DFT results

r2SCAN gives Na3NbF7 (space group #8) an E above hull of 8 meV atom⁻¹, a cohesive energy per atom of 4.60 eV atom⁻¹ and a ρ_calc of 3.30 g cm⁻³.

r2SCAN gives Li4CeY3S8 (space group #166) an E above hull of 15 meV atom⁻¹, a cohesive energy per atom of 4.99 eV atom⁻¹ and a ρ_calc of 3.42 g cm⁻³.

r2SCAN gives Li3NdTm2Se6 (space group #12) (remark: 4f levels left out) an E above hull of 5 meV atom⁻¹ and a ρ_calc of 5.80 g cm⁻³.

r2SCAN predicts that SrRhF6 (space group #148) has an E above hull of 36 meV atom⁻¹, a cohesive energy per atom of 4.24 eV atom⁻¹ and a ρ_calc of 4.09 g cm⁻³.